Calculated properties

r2SCAN meta-GGA predicts that BiNiSe (Pmn21) (remark: metallic, and in good metals electrons carry most of the heat) has a bulk-to-shear modulus ratio of 2.05, a longitudinal wave velocity of 3.82 km/s, a transverse elastic wave velocity v_t of 2.08 km/s, a v_m of 2.32 km/s, a Debye temperature T_D of 251 K and a minimum lattice thermal conductivity of 0.59 W/(m·K).